W2NbCN2 (Imm2) / DFT-PBEsol / K_0 326 GPa
Hf3Nb2Ga3 (10-11) (P63/mcm), terminated by half a layer of Hf, with Ga beneath / DFT-r2SCAN / γ_surf 2.33 J/m^2